First-principles data

Calculations on Ti2VSbN [Cmcm] with r2SCAN yield a V NQCC (absolute value) of 6.12 MHz, a highest zero-field quadrupole resonance frequency of the V nuclei of 1.31 MHz, a Sb-site Vzz of 22.1 ×10²¹ V/m², an EFG asymmetry parameter η at the Sb site of 0.33, a Sb NQCC (absolute value) of 290 MHz and a highest zero-field quadrupole resonance frequency of the Sb nuclei of 85.1 MHz.